Calculated properties

CeOs2Si2 (I4/mmm)
functional: DFT (r2SCAN)
mean atoms-in-molecules (AIM) basin volume for Ce: 18.8 Å3
mean atoms-in-molecules (AIM) basin volume for Os: 21.2 Å3
mean atoms-in-molecules (AIM) basin volume for Si: 12.4 Å3

AgCoS2 (R-3m)
functional: DFT (r2SCAN)
mean atoms-in-molecules (AIM) basin volume for Ag: 22.4 Å3
mean atoms-in-molecules (AIM) basin volume for Co: 9.0 Å3
mean atoms-in-molecules (AIM) basin volume for S: 18.6 Å3

RuGd6Cl10 (P-1, no. 2)
functional: r²SCAN+rVV10
mean atoms-in-molecules (AIM) basin volume for Gd: 18.3 Å3
mean atoms-in-molecules (AIM) basin volume for Ru: 32.2 Å3
mean atoms-in-molecules (AIM) basin volume for Cl: 32.5 Å3

SiO2 (Cc)
functional: DFT (r2SCAN)
mean atoms-in-molecules (AIM) basin volume for Si: 2.7 Å3
mean atoms-in-molecules (AIM) basin volume for O: 19.0 Å3

Ir5Hf4Y (P4/mmm, no. 123)
functional: DFT (r2SCAN)
mean atoms-in-molecules (AIM) basin volume for Y: 14.9 Å3
mean atoms-in-molecules (AIM) basin volume for Hf: 12.1 Å3
mean atoms-in-molecules (AIM) basin volume for Ir: 23.5 Å3

SnBF4 (P2_1/c, no. 14)
functional: DFT (r2SCAN)
mean atoms-in-molecules (AIM) basin volume for Sn: 25.1 Å3
mean atoms-in-molecules (AIM) basin volume for B: 1.0 Å3
mean atoms-in-molecules (AIM) basin volume for F: 13.4 Å3

Y3ZrAg2 (P4/mmm)
functional: DFT (r2SCAN)
mean atoms-in-molecules (AIM) basin volume for Y: 18.4 Å3
mean atoms-in-molecules (AIM) basin volume for Zr: 35.5 Å3
mean atoms-in-molecules (AIM) basin volume for Ag: 30.3 Å3

pseudobrookite-type dialuminium titanium pentaoxide
functional: DFT (r2SCAN)
mean atoms-in-molecules (AIM) basin volume for Al: 3.2 Å3
mean atoms-in-molecules (AIM) basin volume for Ti: 7.0 Å3
mean atoms-in-molecules (AIM) basin volume for O: 13.5 Å3

Mg2Ni2H5 (P4/mmm)
functional: DFT (r2SCAN)
mean atoms-in-molecules (AIM) basin volume for Mg: 5.6 Å3
mean atoms-in-molecules (AIM) basin volume for Ni: 14.5 Å3
mean atoms-in-molecules (AIM) basin volume for H: 6.1 Å3

MgTe6O13 (R-3, no. 148)
functional: DFT (r2SCAN)
mean atoms-in-molecules (AIM) basin volume for Mg: 4.9 Å3
mean atoms-in-molecules (AIM) basin volume for Te: 16.6 Å3
mean atoms-in-molecules (AIM) basin volume for O: 14.1 Å3

BaSb (Pbca)
functional: r²SCAN+rVV10
mean atoms-in-molecules (AIM) basin volume for Ba: 31.8 Å3
mean atoms-in-molecules (AIM) basin volume for Sb: 51.4 Å3

HfCu2NaCl8 (P-1, no. 2)
functional: r²SCAN+U+rVV10
mean atoms-in-molecules (AIM) basin volume for Na: 8.6 Å3
mean atoms-in-molecules (AIM) basin volume for Cu: 13.2 Å3
mean atoms-in-molecules (AIM) basin volume for Hf: 11.4 Å3
mean atoms-in-molecules (AIM) basin volume for Cl: 29.6 Å3

YZrAl2 (Pmmm)
functional: DFT (r2SCAN)
mean atoms-in-molecules (AIM) basin volume for Y: 17.6 Å3
mean atoms-in-molecules (AIM) basin volume for Zr: 18.3 Å3
mean atoms-in-molecules (AIM) basin volume for Al: 24.5 Å3

AgHg2BS4 (Pmn21)
functional: DFT (r2SCAN)
mean atoms-in-molecules (AIM) basin volume for Ag: 21.5 Å3
mean atoms-in-molecules (AIM) basin volume for Hg: 23.7 Å3
mean atoms-in-molecules (AIM) basin volume for B: 3.8 Å3
mean atoms-in-molecules (AIM) basin volume for S: 23.5 Å3

Ca5Bi3O (I4/mcm)
functional: r²SCAN+rVV10
mean atoms-in-molecules (AIM) basin volume for Ca: 15.3 Å3
mean atoms-in-molecules (AIM) basin volume for Bi: 52.7 Å3
mean atoms-in-molecules (AIM) basin volume for O: 18.1 Å3

RuNbTa2 (P4/mmm, no. 123)
functional: DFT (r2SCAN)
mean atoms-in-molecules (AIM) basin volume for Ta: 15.6 Å3
mean atoms-in-molecules (AIM) basin volume for Nb: 15.7 Å3
mean atoms-in-molecules (AIM) basin volume for Ru: 19.8 Å3